Calculated properties

We ran DFT (r2SCAN) on Y5Ni9Ga3 in P3m1 and found that its conventional cell volume is 276.9 Å³ and its number of formula units Z is 1.

We ran PET-MAD-S 1.6 (machine-learned potential) on Al₂As₃In₂Sb in Pm and found that its unit-cell volume is 217.1 Å³, its number of atoms in the cell is 8 and its volume per atom is 27.14 Å³.

We ran PET-OMat-S (machine-learned potential) on MnSn in P213 and found that its unit cell volume is 144.7 Å³ and its number of atoms in the cell is 8.

When Ge₃LuNi in Cmmm is calculated with DFT (r2SCAN), the conventional cell volume (20 atoms) is 346.4 Å³ and the volume per atom is 17.32 Å³.